Calculated properties

| formula | space group | method | remark | ΔE$_{f}$ [eV atom⁻¹] |
|---|---|---|---|---|
| Pd2PtSn4 | C2/m | DFT (LDA) | doubtful: it includes the strain energy of another functional's geometry | -0.5 |
| Cu2SnPS4F | P21/c | r²SCAN+rVV10 | - | -0.7 |